formula	symmetry	system	functional	cubic anharmonicity of the forces at classical thermal amplitudes as a percentage of the harmonic term	four-phonon share of heat-carrying phonon scattering in per cent	tunnelling contribution as a percentage of thermal conductivity
monoclinic strontium chromate	-	T = 300 K	r2SCAN	14	21	28
monoclinic Pb2Cu(BO3)2	P2_1/c, #14	T = 300 K	r2SCAN	14	15	23
orthorhombic Sr2YCu2AlO7	Ima2, #46	T = 300 K	r2SCAN	17	9	22
orthorhombic Ba2FeSbS5	Pnma, #62	T = 600 K	r2SCAN+rVV10	28	8	21
monoclinic K3LiIrO4	C2/c, #15	T = 300 K	r2SCAN	23	21	20
monoclinic La2Cl5	P2_1/m, #11	T = 300 K	r2SCAN+rVV10	20	7	6
tetragonal CaZr(AsO4)2	I-4m2, #119	T = 300 K	r2SCAN	14	6	4
Ba6Sc2W3O18	R-3m	at 600 K	r2SCAN	23	14	32
Mg2V2O7	P-1	at 300 K	r2SCAN	15	16	30
rhombohedral SrCa2WO6	R3, #146	T = 300 K	r2SCAN	16	5	8
monoclinic Mn2Fe(PO4)3	C2/c, #15	T = 300 K	r2SCAN+U	14	25	50
hexagonal RbVCl3	P6_3/mmc, #194	T = 300 K	r2SCAN+U+rVV10	24	30	13
Ca2VO3	P-3m1	at 300 K	r2SCAN+U	15	7	1
ScAl3N4	Cm	at 300 K	r2SCAN	13	2	0.00
Cs2UO2Se2	C2/m	at 600 K	r2SCAN+rVV10	26	22	13
tetragonal Al2TeSe4	I4/m, #87	T = 300 K	r2SCAN+rVV10	16	7	2
Co2Te3O8	C2/c	at 600 K	r2SCAN+U	21	17	36
orthorhombic KFeCl3	Pnma, #62	T = 300 K	r2SCAN+U	25	11	23
orthorhombic ordered GeTe0.5Se0.5	Pmc2_1, #26	T = 300 K	r2SCAN+rVV10	23	11	8
monoclinic NaLiNi(PO4)F	P2_1/c, #14	T = 600 K	r2SCAN+U	21	27	51
Nb2Ru3Ge2	R3m	at 600 K	r2SCAN	17	10	4
BaZn3Sn4O12	Im-3	at 300 K	r2SCAN	15	8	9
triclinic lithium pyroarsenate (Li4As2O7)	P-1, #2	T = 600 K	r2SCAN	24	24	23
Ca3Sn2O7	Cmc21	at 300 K	r2SCAN	15	9	13